## Al₃Cu₁₃ (No. 123)
r²SCAN results
crystal density: 7.90 g/cm3
energy relative to competing phases: 11 meV/atom
cohesive energy: 3.98 eV per atom
total density of states (TDOS) at EF: 0.28 per eV per atom

## Ba16HgHf3O24 (P-1)
r2SCAN0 results
crystal density: 6.88 g/cm3
energy relative to competing phases: 89 meV/atom